First-principles data

crystal	symmetry	case	functional	calculated smallest direct gap [eV]	energy relative to the unstrained cell [meV/atom]	mean in-plane stress, positive in tension [GPa]	measured
wurtzite GaN	P63mc	+2% biaxial strain in the (10-10) plane	PBE0	3.559	11.26	7.825	unstrained GaN (hexagonal, P63mc): band gap 3.4 eV